{"formula": "Ca2Mg17", "sg": "R-3m, rhombohedral", "xc": "r2SCAN meta-GGA", "cell volume V (hexagonal axes) [Å³]": 1423, "number of formula units Z": 3}
{"formula": "Ta5AlC2", "sg": "P-6m2, hexagonal", "xc": "PET-OMAD-S (machine-learned potential)", "volume of the unit cell (8 atoms) [Å³]": 116.0}